## beta-Si3N4 (space group P63/m), P on Si's site next to Ti on Si's site
hybrid DFT (HSE06) results
remark: some electrons of P_Si–Ti_Si(-5) may be the host's own; P_Si–Ti_Si(-5) may not be converged; shallow levels aren't counted
lowest stable charge: -5 e